Calculated properties

| formula | symmetry | functional | remark | result |
|---|---|---|---|---|
| hexagonal AuAgNa2Te2 | P-6m2, No. 187 | r2SCAN+rVV10 | - | energy above the convex hull 34 meV per atom; atomisation energy per atom 2.95 eV per atom; DOS at E_F 0.014 per eV per atom; band-structure Sommerfeld coefficient γ_band 0.18 mJ/(mol K²); density 6.53 g cm⁻³; formation enthalpy with spin-orbit coupling -0.569 eV per atom |
| tetragonal RuCaBN | P4/nmm, No. 129 | r2SCAN | - | energy above the convex hull 102 meV per atom; atomisation energy per atom 5.63 eV per atom; DOS at E_F 0.40 per eV per atom; band-structure Sommerfeld coefficient γ_band 3.80 mJ/(mol K²); density 5.32 g cm⁻³ |
| monoclinic Al5GaTi6 | P2/m, No. 10 | r2SCAN | - | energy above the convex hull 3 meV per atom; atomisation energy per atom 4.54 eV per atom; DOS at E_F 0.58 per eV per atom; band-structure Sommerfeld coefficient γ_band 16.4 mJ/(mol K²); density 4.25 g cm⁻³ |
| tetragonal ZnAu2CeGe | I4mm, No. 107 | r2SCAN | - | energy above the convex hull 45 meV per atom; atomisation energy per atom 3.83 eV per atom; DOS at E_F 0.41 per eV per atom; band-structure Sommerfeld coefficient γ_band 4.80 mJ/(mol K²); density 11 g cm⁻³; formation enthalpy with spin-orbit coupling -0.603 eV per atom |
| monoclinic Pu2HCl3 | C2/m, No. 12 | r2SCAN+U | - | energy above the convex hull 0.0 meV per atom; DOS at E_F 0.72 per eV per atom; band-structure Sommerfeld coefficient γ_band 10.14 mJ/(mol K²); density 6.65 g cm⁻³; Fermi-level DOS including spin-orbit effects 0.59 per eV per atom |
| cubic GaCrRh2 | Fm-3m, No. 225 | r2SCAN | - | energy above the convex hull 0.0 meV per atom; atomisation energy per atom 4.79 eV per atom; DOS at E_F 0.96 per eV per atom; band-structure Sommerfeld coefficient γ_band 9.04 mJ/(mol K²); density 9.98 g cm⁻³ |
| tetragonal Zn3Cu12Mn | P4/mmm, No. 123 | r2SCAN | - | energy above the convex hull 12 meV per atom; atomisation energy per atom 3.45 eV per atom; DOS at E_F 0.30 per eV per atom; band-structure Sommerfeld coefficient γ_band 11.2 mJ/(mol K²); density 8.75 g cm⁻³ |
| half-Heusler PbAuDy | - | r2SCAN | 4f levels left out | energy above the convex hull 0.0 meV per atom; DOS at E_F 0.03 per eV per atom; band-structure Sommerfeld coefficient γ_band 0.21 mJ/(mol K²); density 12.1 g cm⁻³; formation enthalpy with spin-orbit coupling -0.832 eV per atom |